| formula | space group | theory | result |
|---|---|---|---|
| C10H6I6N2O2 | P-1 | rVV10 | volume of the conventional unit cell (Z = 1) 464.6 Å³; volume per atom 17.87 Å³ |
| Mg3Ta2O8 | R-3m | PBEsol | cell volume V (hexagonal axes, 39 atoms) 466.6 Å³ |
| Ni3Te4 | P-3m1 | r2SCAN | volume of the unit cell 144.9 Å³; number of formula units Z 1; volume per atom 20.70 Å³ |
| Al6PAs4Sb | P3m1 | PBEsol | volume of the unit cell 280.7 Å³; number of formula units Z 1 |
| trimanganese silicide | Pm-3n | AM05 | unit cell volume 84.35 Å³; number of formula units Z 2 |
| Sr3Zn2In9 | Immm | r2SCAN | unit-cell volume (28 atoms) 743.1 Å³; volume per atom 26.54 Å³ |
| K2HfS3 | Cmc2_1 | r2SCAN | cell volume V (24 atoms) 691.0 Å³; volume per atom 28.79 Å³ |
| B-tantala | - | PBEsol | volume of the unit cell (28 atoms) 335.9 Å³ |